First-principles data

PBE+D3(BJ) run on PtS2Se2Sn (P3m1) finished: volume of the conventional unit cell = 262.6 Å³, number of atoms in the cell = 12, volume per atom = 21.88 Å³
DFT (PBE) run on Ge3Sn (P3m1) finished: volume of the conventional unit cell = 215.1 Å³, number of atoms in the cell = 8
DFT (r2SCAN) run on Fe2GaGe (I4/mmm) finished: volume of the conventional unit cell (Z = 2) = 108.3 Å³
r²SCAN+rVV10 run on BeCaO2 (P3_121) finished: volume of the conventional unit cell = 124.8 Å³, number of atoms in the cell = 12